Simulation summary

r²SCAN predicts that Nb3Os/SiGe(110) has an interface energy of 0.58 J/m².

r²SCAN predicts that Hf4AuInC2 in P-6m2 has a density of 12.8 g/cm³.

r2SCAN+SOC gives silver tetrachloropalladate in Cmce (remark: The undoped crystal's own electrons and holes change the coefficient by 10 μV/K or more up to 10¹⁸ per cm³ at 900 K, and the second set's often at heavier doping and lower temperature too. Those values hang on the gap, and on giving electrons and holes the same relaxation time. r2SCAN usually makes a gap too narrow. HSE06 gives these bands a gap of 2.32 eV) a undoped conductivity over relaxation time (600 K) of 0.00022 ×10¹⁸ per Ω m s and a undoped conductivity over relaxation time (900 K) of 0.015 ×10¹⁸ per Ω m s.

r2SCAN+rVV10 and r2SCAN predicts that InS in R3m has an electron Frohlich coupling of 0.358, an electron polaron binding of 14 meV, an electron polaron mass of 0.19 m_e, a hole Frohlich coupling of 0.703, a hole polaron binding of 27 meV and a hole polaron mass of 0.45 m_e.

PBEsol predicts that NbHfLuO6 in P-31c has a lowest optical phonon at the zone centre (negative if imaginary) of 49.97 cm⁻¹, a mean electronic relative permittivity of 4.952, a long-wavelength refractive index (mean over directions) of 2.225 and a birefringence (extraordinary less ordinary index) of -0.263.

r²SCAN predicts that melilite-type MgCa2Ge2O7 has a bulk modulus of 85 GPa.

r²SCAN gives Zn4KP3 in P4/mmm a net moment of 0.00 μB per atom.

r2SCAN+U predicts that MnCo3La4O12 in P-1 has a mean Bader basin volume (La) of 17.2 Å³, a mean Bader basin volume (Co) of 7.6 Å³, a mean Bader basin volume (Mn) of 6.5 Å³ and a mean Bader basin volume (O) of 11.3 Å³.

r²SCAN predicts that the (10-1) surface plane of Ti4Gd2O11 in C2/c (outermost layer O, subsurface O and Gd, from the bulk band edges) has a surface electron affinity of 3.92 eV.

r²SCAN predicts that SiGe4C in P3m1 (at 6 GPa) has a change in volume of -5.678 %.

r²SCAN predicts that MnFeZn2 in P4mm has a magnetisation of 1.37 T and a spin polarisation at Fermi level of -19 %.

SCAN predicts that PdBaO3 in P63/mmc has an energy of formation of -1.75 eV per atom.

r²SCAN gives CuRh4Mg5 in P4/mmm an elastic constant (C11) of 172 GPa, an elastic constant (C12) of 90.6 GPa, an elastic constant (C13) of 82.9 GPa, an elastic constant (C33) of 178 GPa, an elastic constant (C44) of 71.2 GPa and an elastic constant (C66) of 81.7 GPa.

r²SCAN gives Zr2TiIr2 in Immm a field gradient Vzz (Zr) of 2.80 ×10²¹ V/m², a field gradient's asymmetry (Zr) of 0.46, a quadrupole coupling size (Zr) of 11.9 MHz, a highest NQR line (Zr) of 3.45 MHz, a field gradient Vzz (Ti) of 8.68 ×10²¹ V/m² and a field gradient's asymmetry (Ti) of 0.61.

r2SCAN+rVV10 with HSE06 band edges gives a cubic LiZn(111)/cubic CdF2(111) Schottky contact (remark: this method failed a lab check: a barrier's change between two metals on one substrate) an electron barrier of 0.268 eV and a hole barrier of 4.96 eV.

r²SCAN gives Cr_i migration in rutile titanium dioxide in P42/mnm (q=+3, unpaired electrons: 3) (remark: By the program's test, r2SCAN's top is a crossing of two electronic states, and not a smooth saddle) a migration barrier (along [0 0 1]) of 1.62 eV and a upper bound on the migration barrier (in all three dimensions) of 1.75 eV.

r2SCAN+U predicts that Mn3Fe2VP6O24 in P1 has an electrons per atom (filled shells, P 3p) of 1.0, a band centre from the valence band top (filled shells, P 3p) of -6.27 eV, an electrons per atom (filled shells, O 2p) of 5.0 and a band centre from the valence band top (filled shells, O 2p) of -4.10 eV.

r²SCAN gives Be2MgSe3 in Cmc21 a volume of 19.9 Å³ per atom.

r2SCAN+rVV10 predicts that Y3CuTe2 in C2/m has a calculated band gap of 0.00 eV.

r2SCAN+rVV10 predicts that InBa2SbTe5 in Pnma has an elastic constant (C44) of 19.4 GPa, an elastic constant (C55) of 11.0 GPa and an elastic constant (C66) of 30.9 GPa.

r2SCAN+U predicts that Ni3PtO8B2 in C2/m (300 K) has a median free path (heat carriers) of 84 nm, a median speed (heat carriers) of 3.3 km/s and a median lifetime (heat carriers) of 23 ps.

r2SCAN+U+rVV10 predicts that Cu2GdKO4 in P4/mmm has a density of 6.17 g/cm³ and an energy above competing phases of 12 meV/atom.

r2SCAN+rVV10 predicts that Ca2Sr2SbAsO in I4mm has a rms displacement at 298 K (Sr, c) of 0.102 Å, a rms displacement at 298 K (Sr, perpendicular to c) of 0.103 Å, a rms displacement at 298 K (Ca, c) of 0.102 Å, a rms displacement at 298 K (Ca, perpendicular to c) of 0.085 Å, a rms displacement at 298 K (Sb, c) of 0.084 Å and a rms displacement at 298 K (Sb, perpendicular to c) of 0.086 Å.

r²SCAN gives Cd2Ge7O16 in P-4b2 an elastic constant (C11) of 170 GPa, an elastic constant (C12) of 124 GPa, an elastic constant (C13) of 89.8 GPa, an elastic constant (C33) of 238 GPa, an elastic constant (C44) of 43.1 GPa and an elastic constant (C66) of 43.9 GPa.